Calculated properties

| compound | symmetry | method | absorptive part of the interband relative permittivity at 3 eV | absorptive part of the interband relative permittivity at 5 eV |
|---|---|---|---|---|
| Sc2MoFe3 | P63/mmc | r²SCAN | 18 | 8.1 |